[HSE06 with spin–orbit coupling] AlN–AlₓGa₁₋ₓN (x = 0.5) heterointerface, coherently strained to (0001)-oriented AlN (remark: this method failed a lab check: barrier for holes): barrier height for holes going from AlN to Al₀.₅Ga₀.₅N = -0.447 eV
[HSE06 with spin–orbit coupling] Si₀.₅₉₃₇₅Ge₀.₂₈₁₂₅Sn₀.₁₂₅–Ge heterointerface, coherently strained to (001)-oriented Ge: barrier height for holes going from Si₀.₅₉₃₇₅Ge₀.₂₈₁₂₅Sn₀.₁₂₅ to Ge = -0.295 eV, calculated bandgap of Si₀.₅₉₃₇₅Ge₀.₂₈₁₂₅Sn₀.₁₂₅ = 0.761 eV, calculated bandgap of Ge = 0.716 eV
[HSE06 with spin–orbit coupling] InₓAl₁₋ₓP (x = 0.5625)–ZnₓCd₁₋ₓS (x = 0.5) heterointerface, coherently strained to (110)-oriented Ge: barrier height for holes going from In₀.₅₆₂₅Al₀.₄₃₇₅P to Zn₀.₅Cd₀.₅S = 0.912 eV, calculated bandgap of In₀.₅₆₂₅Al₀.₄₃₇₅P = 2.101 eV, calculated bandgap of Zn₀.₅Cd₀.₅S = 2.544 eV
[a dielectric-dependent hybrid with spin–orbit coupling] KTaₓNb₁₋ₓO₃ (x = 0.5)–LaGaO₃ heterointerface, coherently strained to (001)-oriented SrTiO₃: barrier height for holes going from KTa₀.₅Nb₀.₅O₃ to LaGaO₃ = -0.030 eV, calculated bandgap of KTa₀.₅Nb₀.₅O₃ = 3.378 eV, calculated bandgap of LaGaO₃ = 5.777 eV